Computed values

formula, space group, case, method, mean transverse strain [%]
CoNi₃Ga₄Ge₄, I-42m, -1.2% strain applied along the [110] axis, r2SCAN, 0.291
Ni₃Pt₄Cu, P4/mmm, +3% strain applied along the [001] axis, PBEsol, -1.006